Simulation summary

PET-OMAD-S (machine-learned potential) gives orthorhombic Ga2AlAs2Sb [#44] a cell volume of 296.5 Å³ and a number of formula units Z of 2.

r²SCAN+D3(BJ) predicts that trigonal GeSi3O8 [#143] has a volume of the unit cell of 191.0 Å³ and a number of atoms in the cell of 12.

HSE12s+SOC gives orthorhombic SO3 (sulfur(VI) oxide) [#62] (remark: doubtful: it relaxed to a cell whose proportions differ from the given one's by over 8%) a unit cell volume (16 atoms) of 193.4 Å³.

r²SCAN+U predicts that orthorhombic CuNiGeO4 [#74] has a unit cell volume (Z = 4) of 283.9 Å³.